CoRu$_2$Zr$_3$ [No. 123], neutral vacant Co site, Co-rich growth conditions
functional: DFT (r2SCAN)
unrelaxed formation energy: 1.53 eV
change of net moment: -2.2 μB

AsRhSe [No. 198], biaxially strained by -0.75% in the (111) plane
functional: PET-OMAD-S (machine-learned potential)
energy relative to the unstrained cell: 1.394 meV/atom
mean in-plane stress, positive in tension: -1.776 GPa

Ba$_2$MgO$_6$Pu [No. 225]
functional: r²SCAN+U
largest spin moment within a sphere: 2.10 μB

Cu$_2$Ti [No. 191]
functional: DFT (PBEsol)
volume: 12.8 Å³/atom

AuInSe$_2$(001) [No. 121], outermost layer Au, subsurface 2 Se, from the bulk band edges
functional: hybrid DFT (HSE06)
surface electron affinity: 3.97 eV

amorphous La50Hf40Bi10 oxide
functional: r²SCAN+rVV10
remark: a learned potential made the glass
harmonic heat capacity (100 K): 0.142 J/(g K)
harmonic heat capacity (150 K): 0.200 J/(g K)
harmonic heat capacity (200 K): 0.242 J/(g K)
harmonic heat capacity (250 K): 0.271 J/(g K)
harmonic heat capacity (300 K): 0.291 J/(g K)
harmonic heat capacity (400 K): 0.316 J/(g K)

NaCu$_2$CmF$_8$ [No. 97]
functional: DFT (r2SCAN)
electron effective mass: 3.20 m_e

amorphous Al59Sr31Si10 oxide
functional: r²SCAN+rVV10
remark: a learned potential made the glass
mean Born charge (Al): 2.54 e
mean Born charge (O): -1.83 e
mean Born charge (Si): 2.98 e
mean Born charge (Sr): 2.42 e

non-crystalline Ge–As–Sb–Te (14 at.% Ge, 8 at.% As, 14 at.% Sb and 64 at.% Te)
functional: r²SCAN+rVV10
remark: a learned potential made the glass
mean Born charge (As): 0.82 e
mean Born charge (Ge): 2.15 e
mean Born charge (Sb): 3.62 e
mean Born charge (Te): -1.36 e

FeGa [No. 166], T = 600 K
functional: DFT (r2SCAN)
cubic forces at classical thermal displacements percent of harmonic: 25
four phonon percent of heat carrying phonons scattering: 12
tunnelling percent of conductivity: 34

CePPd [No. 194]
functional: PBEsol+SOC
density of states within about 0.2 eV of the Fermi level: 2.701 states/eV per atom
largest spin moment on one atom: 0.682 μB
largest orbital moment on one atom, in size: 0.497 μB

NbNiRh [No. 107]
functional: PET-OMat-S (machine-learned potential)
lowest optical phonon at the zone centre (negative if imaginary): 151.1 cm⁻¹